Task: estimate the r2SCAN result for NTiZr in Pmmn.
Answer: lightness (L*) 79, CIELAB a* 1, CIE 1976 b* coordinate 2 and C*_ab 3

Q: What does r2SCAN give for CaLa2Cu in P4mm?
A: The lightness (L*) is 85, the CIELAB a* is -1, the CIE 1976 b* coordinate is 7 and the C*_ab is 7.

Q: What does r2SCAN give for Al₇Hf₃Pd₂ in R3̄m?
A: The lightness (L*) is 79, the CIELAB a* is 0.00, the CIE 1976 b* coordinate is 2 and the C*_ab is 2.

Task: estimate the r2SCAN result for AsMgPd₂ in Cmcm.
Answer: lightness (L*) 76, CIELAB a* 3, CIE 1976 b* coordinate 6 and C*_ab 7

Task: estimate the r2SCAN result for NiTe in R3m.
Answer: lightness (L*) 80, CIELAB a* -2, CIE 1976 b* coordinate 10 and C*_ab 10

Q: What does r2SCAN give for Au₁₂Sr in I4/mmm?
A: The lightness (L*) is 82, the CIELAB a* is 3, the CIE 1976 b* coordinate is 16 and the C*_ab is 16.

Task: estimate the r2SCAN result for skutterudite LaOs₄P₁₂.
Answer: lightness (L*) 72, CIELAB a* 1, CIE 1976 b* coordinate -1 and C*_ab 2

Q: What does r2SCAN give for YPd4Au3O12 in Im-3?
A: The lightness (L*) is 65, the CIELAB a* is -7, the CIE 1976 b* coordinate is 4 and the C*_ab is 8.

Task: estimate the r2SCAN+rVV10 result for N₂Sb₃Sr₉ in P3̄m1.
Answer: lightness (L*) 54, CIELAB a* -4, CIE 1976 b* coordinate -15 and C*_ab 16

Q: What does r2SCAN give for AuHf₄Rh in P4/mmm?
A: The lightness (L*) is 78, the CIELAB a* is 0.00, the CIE 1976 b* coordinate is 3 and the C*_ab is 3.

Task: estimate the r2SCAN result for CuMg₅ in C2/m.
Answer: lightness (L*) 95, CIELAB a* 0.00, CIE 1976 b* coordinate 0.00 and C*_ab 0.00

Task: estimate the r2SCAN result for Ag₃GaMg₃Zn₂ in P6̄2m.
Answer: lightness (L*) 88, CIELAB a* -4, CIE 1976 b* coordinate -3 and C*_ab 4

Task: estimate the r2SCAN result for AuIn₂Sr in P2₁/m.
Answer: lightness (L*) 83, CIELAB a* -1, CIE 1976 b* coordinate 1 and C*_ab 2

Task: estimate the r2SCAN result for As₃Ba₂Cu₆ in P6̄2m.
Answer: lightness (L*) 70, CIELAB a* 6, CIE 1976 b* coordinate -4 and C*_ab 7

Task: estimate the r2SCAN result for NiSc₆Si₂ in P6̄2m.
Answer: lightness (L*) 72, CIELAB a* -6, CIE 1976 b* coordinate -3 and C*_ab 7

Task: estimate the r2SCAN result for Au₂BiGe in R3m.
Answer: lightness (L*) 89, CIELAB a* -1, CIE 1976 b* coordinate 1 and C*_ab 1

Q: What does r2SCAN give for As₂MoTi in P3̄m1?
A: The lightness (L*) is 78, the CIELAB a* is 0.00, the CIE 1976 b* coordinate is 6 and the C*_ab is 6.

Q: What does r2SCAN give for HgPt₂Se₃ in P3̄m1?
A: The lightness (L*) is 75, the CIELAB a* is -1, the CIE 1976 b* coordinate is 3 and the C*_ab is 3.

Q: What does r2SCAN give for Bi₂Cu₂O₄Se₂Y in I4/mmm?
A: The lightness (L*) is 56, the CIELAB a* is -2, the CIE 1976 b* coordinate is 0.00 and the C*_ab is 2.

Task: estimate the r2SCAN result for Ce₃ClGa₄ in I4/mcm.
Answer: lightness (L*) 76, CIELAB a* 0.00, CIE 1976 b* coordinate 2 and C*_ab 2

Task: estimate the r2SCAN result for GaHf₂Pd in Amm2.
Answer: lightness (L*) 77, CIELAB a* -1, CIE 1976 b* coordinate 9 and C*_ab 9

Q: What does r2SCAN give for MgCuGa in Imma?
A: The lightness (L*) is 88, the CIELAB a* is 0.00, the CIE 1976 b* coordinate is 2 and the C*_ab is 2.

Q: What does r2SCAN give for Y3NiSn3Ge2 in P-62m?
A: The lightness (L*) is 79, the CIELAB a* is -3, the CIE 1976 b* coordinate is 3 and the C*_ab is 4.

Q: What does r2SCAN give for O₆PdSbSr in P312?
A: The lightness (L*) is 46, the CIELAB a* is 0.00, the CIE 1976 b* coordinate is -9 and the C*_ab is 9.

Q: What does r2SCAN give for Mn3AlC in Pm-3m?
A: The lightness (L*) is 75, the CIELAB a* is 1, the CIE 1976 b* coordinate is 4 and the C*_ab is 4.

Task: estimate the r2SCAN result for SrPt2Si2 in P4/nmm.
Answer: lightness (L*) 83, CIELAB a* -3, CIE 1976 b* coordinate 16 and C*_ab 16

Task: estimate the r2SCAN result for Ba₃Cu₃Zn₈ in Immm.
Answer: lightness (L*) 77, CIELAB a* 4, CIE 1976 b* coordinate 1 and C*_ab 5

Q: What does r2SCAN give for Y2Rh3PdGa4 in P-4m2?
A: The lightness (L*) is 77, the CIELAB a* is 0.00, the CIE 1976 b* coordinate is -2 and the C*_ab is 2.

Task: estimate the r2SCAN result for Pd₁₅Y₄Zr in P4/mmm.
Answer: lightness (L*) 78, CIELAB a* 0.00, CIE 1976 b* coordinate -5 and C*_ab 5

Q: What does r2SCAN give for Ti2Co4Al3 in P-3m1?
A: The lightness (L*) is 78, the CIELAB a* is -3, the CIE 1976 b* coordinate is -2 and the C*_ab is 4.

Q: What does r2SCAN give for HfCo3Si2 in P6/mmm?
A: The lightness (L*) is 76, the CIELAB a* is 1, the CIE 1976 b* coordinate is -1 and the C*_ab is 2.

Task: estimate the r2SCAN result for AmLaO₄ in R3̄m.
Answer: lightness (L*) 51, CIELAB a* 5, CIE 1976 b* coordinate 5 and C*_ab 7